Formula	Symmetry	System	Theory	Remark	Result
InGa3N4	No. 156	In_Ga defect, site 1b at 1/3 2/3 0.74, in equilibrium with the phases into which the crystal would decompose	r2SCAN with HSE06 band edges	-	ΔEf(q = +1) with the Fermi energy at the VBM 0.35 eV; ΔEf(q = 0) with the Fermi energy at the VBM 0.10 eV
SrCaF4	No. 166	Ca_i defect, in the growth that favours it most	r2SCAN with HSE06 band edges	further charges may be stable	ΔEf(q = +2) with the Fermi energy at the VBM -11.39 eV; ΔEf(q = +1) with the Fermi energy at the VBM -3.34 eV; ΔEf(q = 0) with the Fermi energy at the VBM 5.12 eV